Computed values

At the PET-OMAD-S+D3(BJ) (machine-learned potential) level, TiCu4S4 in I-42m, #121 shows a unit cell volume (18 atoms) of 288.6 Å³ and a volume per atom of 16.03 Å³.